We ran LAK on perovskite CsCaH3 [Pm-3m] and found that its volume of the conventional unit cell is 97.83 Å³ and its number of formula units Z is 1.